Simulation summary

Calculations on YbNiH₃ [Pm3̄m] with r2SCAN yield a magnetic moment per formula unit of 0.00 μB.
Calculations on Lu₃InO₆ [Ia3̄] with r2SCAN yield a net magnetisation per formula unit of 0.00 μB.
Calculations on LiFeF₄ [Cmmm] with LDA yield a net magnetic moment of 0.00 μB/formula unit.
With r²SCAN+rVV10, we obtain for Sc₂Te₃ [P6₃/mcm] a magnetic moment per formula unit of 0.00 μB.
With PBE, we obtain for ErOs₃Si₂ [Imma] (remark: 4f moments left out) a total spin moment of 0.00 μB per formula unit.
Calculations on Li2Ba6AgRe3N12 [P21/m] with r2SCAN yield a total magnetic moment of 0.00 μB per formula unit.
With r²SCAN+rVV10, we obtain for Ba₃AsN [P6₃/mmc] a total magnetic moment of 0.00 μB per formula unit.
With r2SCAN, we obtain for Ag₂HfS₃ [Cmce] a net magnetisation per formula unit of 0.00 μB.